Simulation summary

CuCoSc2 in P4/mmm, no. 123 / r2SCAN meta-GGA / Co quadrupolar coupling constant C_Q (absolute value): 7.30 MHz / position of the highest-frequency peak in the cobalt NQR spectrum: 1.56 MHz / Cu-site V_zz: -2.17 ×10²¹ V/m² / (V_xx − V_yy)/V_zz at the Cu site: 0.00 / Cu quadrupolar coupling constant C_Q (absolute value): 11.5 MHz / position of the highest-frequency peak in the copper NQR spectrum: 5.76 MHz
CsDyS2 in P63/mmc, at 600 K / r²SCAN+rVV10 / size of cubic forces relative to harmonic forces in per cent for classical thermal motion: 27 / four-phonon percentage of the total scattering rate of heat-carrying phonons: 17 / off-diagonal contribution to lattice thermal conductivity in percent: 6
ZnCo2B in C2/m, no. 12 / r2SCAN meta-GGA / elastic stiffness constant C44: 82.4 GPa / elastic stiffness constant C55: 90.1 GPa / elastic stiffness constant C66: 142 GPa / elastic stiffness constant C15: 24.2 GPa / elastic stiffness constant C25: -3.7 GPa / elastic stiffness constant C35: 3.6 GPa
Au4Sr2Ba5 in C2/m, no. 12 / r2SCAN meta-GGA / DOS at the Fermi level (SOC included): 0.73 per eV per atom
Zn3SeS2 in Cc, no. 9 / DFT (PBEsol) / static dielectric constant: 9
AlMg2La8 in C2/m, no. 12 / r2SCAN meta-GGA / average Bader volume of La: 33.7 Å³ / average Bader volume of Mg: 30.1 Å³ / average Bader volume of Al: 40.0 Å³
rock-salt LaSb / r²SCAN+rVV10 / ε_2^inter(3 eV): 11 / ε_2^inter(5 eV): 11
ordered AgGaS1.5Se0.5 in C2, no. 5 / PET-OMAD-S (machine-learned potential) / softest optical mode frequency at q = 0 (negative if unstable): 26.51 cm^-1
Ga2Cr in P4/mmm, no. 123 / r2SCAN meta-GGA / N(E_F): 0.50 per eV per atom
amorphous zirconium hafnium scandium tantalum oxide (Zr0.58Hf0.15Sc0.14Ta0.13O1.995) / r²SCAN+rVV10 (remark: a learned potential made the glass; this method failed its lab check; its conductivities tend to be low) / κ at 300 K in the Allen-Feldman model: 0.974 W/m-K / 300 K thermal diffusivity: 0.386 mm²/s
Co2FeHf2 in Immm, no. 71 / r²SCAN + spin-orbit coupling / Fe orbital moment for magnetization along the b axis: 0.054 μ_B / Co orbital moment for magnetization along the b axis: 0.086 μ_B / Fe orbital moment for magnetization along the c axis: 0.041 μ_B / Co orbital moment for magnetization along the c axis: 0.057 μ_B
HgAgSI in P212121, no. 19 / r²SCAN+rVV10 / mean on-site force constant Φ_ii of Ag: 40 N/m / mean on-site force constant Φ_ii of Hg: 125 N/m / mean on-site force constant Φ_ii of S: 148 N/m / mean on-site force constant Φ_ii of I: 48 N/m
LiGeF3 in R3m, no. 160 / r²SCAN+rVV10 / shear modulus G: 14 GPa / E: 36 GPa
ordered ZnSe0.875S0.125 in F-43m, no. 216, temperature: 600 K / r2SCAN meta-GGA / median heat-carrier MFP: 80 nm / median group velocity of heat-carrying phonons: 2.2 km s⁻¹ / median relaxation time of heat-carrying phonons: 29 ps
IrMn4Mo in F-43m, no. 216 / r2SCAN meta-GGA / bulk modulus: 175 GPa
HgCd4O5 in C2/m, electrons / r²SCAN + spin-orbit coupling (remark: The undoped crystal's own electrons and holes change the coefficient by 10 μV/K or more up to 10²⁰ per cm³ at 300 K, up to 10²⁰ at 600 K and up to 10²⁰ at 900 K, and the second set's often at heavier doping and lower temperature too. Those values, of which some even have their sign reversed, hang on the overlap, and on giving electrons and holes the same relaxation time. r2SCAN can close a real gap) / thermoelectric power at 600 K and a carrier density of 1e+18 cm⁻³: 30 uV/K / thermoelectric power at 600 K and a carrier density of 1e+19 cm⁻³: 27 uV/K / thermoelectric power at 600 K and a carrier density of 1e+20 cm⁻³: 1 uV/K
RbZn(HSeO3)2Cl in P2/c, at 300 K / r2SCAN meta-GGA / lattice thermal conductivity along the a axis: 1.3 W/m-K / phonon thermal conductivity parallel to c: 1.6 W/m-K
PuLi2Cs2O6 in R-3m, no. 166 / r2SCAN meta-GGA / Li–O nearest-neighbor distance: 1.87 Å / Pu–O nearest-neighbor distance: 1.96 Å / Cs–O nearest-neighbor distance: 3.16 Å
MgCa3Se4 in P4/mmm, no. 123, electrons / HSE06 + spin-orbit coupling / thermoelectric power at 300 K and a carrier density of 1e+18 cm⁻³: -440 uV/K / thermoelectric power at 300 K and a carrier density of 1e+19 cm⁻³: -245 uV/K / thermoelectric power at 300 K and a carrier density of 1e+20 cm⁻³: -77 uV/K / thermoelectric power at 300 K and a carrier density of 1e+21 cm⁻³: -32 uV/K
LaVxY1−xO3 (x = 0.75) in Pnma, no. 62, random alloy / r²SCAN+U / site-averaged size of the atomic-sphere spin moment on vanadium: 1.49 μ_B
Zr3HfGeO10 in R3m, no. 160 / DFT (PBEsol) / formation energy: -3.0 eV/atom
VSb2Se4 in C2/m / r²SCAN+rVV10 / normalized first moment of the occupied Se 4p projected density of states about the VBM: -3.64 eV
Ba5(PO4)3Br in P63/m, at 300 K / r2SCAN meta-GGA / median heat-carrier MFP: 17 nm / median group velocity of heat-carrying phonons: 2.3 km s⁻¹ / median relaxation time of heat-carrying phonons: 7.7 ps
Rb4PbP2Se8 in Ibam / r²SCAN+rVV10 / number of 4p electrons per rubidium atom in filled states: 6.0 / normalized first moment of the occupied Rb 4p projected density of states about the VBM: -10.59 eV / number of 6s electrons per lead atom in filled states: 2.0 / normalized first moment of the occupied Pb 6s projected density of states about the VBM: -6.96 eV / number of 6p electrons per lead atom in filled states: 1.5 / number of 3p electrons per phosphorus atom in filled states: 3.0